DFT results

C4H7KO6 in Cc
functional: r²SCAN+rVV10 and r²SCAN
largest clamped film e31f: 0.24 C/m²
largest harvesting figure: 1.5 GPa

GaAg2BS4 in I-4
functional: r2SCAN
largest clamped film e31f: 0.51 C/m²
largest harvesting figure: 3.1 GPa